1. α-Li2IrO3: r²SCAN total spin moment 0.00 μB/formula unit
2. Th4Ir5Pd3 (space group Pmmm, #47): r²SCAN total spin moment 0.00 μB per formula unit
3. HfZr3Nb8 (space group R3m): r²SCAN magnetic moment per formula unit 1.9 μB
4. Lu2MoCo2 (space group Immm, #71): r²SCAN net moment 0.00 μB/formula unit
5. CrMo2Co5 (space group Cmmm): GGA-PBEsol (remark: another spin order may be lower) total magnetic moment per formula unit 0.73 μB
6. Ba3SrMn4O12 (space group P-3m1, #164): PBEsol+U (remark: not the ground state) net magnetic moment 12.0 μB/formula unit
7. RbK3S4 (space group C2): r2SCAN+rVV10 total spin moment 0.00 μB per formula unit
8. Sc2Te (space group P4/nmm): r²SCAN (remark: the magnetic order is undecided) total spin moment 0.00 μB/formula unit
9. In6Te5Se4 (space group P31m): GGA-PBE net moment 0.00 μB/formula unit
10. Ba24CrHf5O36 (space group P-1): r²SCAN (remark: the magnetic order is undecided) magnetic moment 2.00 μB/formula unit
11. Zr2Ti2BiAs (space group I4mm, #107): r²SCAN magnetic moment 0.00 μB/formula unit
12. SrCoCO2 (space group P4/mmm, #123): GGA-PBE (remark: another spin order may be lower) net magnetic moment 0.74 μB/formula unit